Calculated properties

cubic V6FeNi in Pm-3 by PET-OMat-S (machine-learned potential) → cell volume V (8 atoms) 100.9 Å³, volume per atom 12.61 Å³
SrAg2Sn2 in Pmmn by PET-OMat-S (machine-learned potential) → conventional cell volume 263.1 Å³, number of atoms in the cell 10